Computed values

With r2SCAN, we obtain for YbAuZn in Pnma a mean atoms-in-molecules (AIM) basin volume for Yb of 16.5 Å³, a mean atoms-in-molecules (AIM) basin volume for Au of 27.9 Å³ and a mean atoms-in-molecules (AIM) basin volume for Zn of 16.6 Å³. With PET-OMAD-S (machine-learned potential), we obtain for CdHg2Zn2Se5 in R3m an isotropic shear modulus μ (Hill approximation) of 17.86 GPa, a polycrystalline Young's modulus (Hill) of 48.27 GPa, an elastic constant C11 of 75.07 GPa, an elastic constant C12 of 42.37 GPa, an elastic constant C13 of 38.83 GPa and an elastic constant C33 of 98.52 GPa.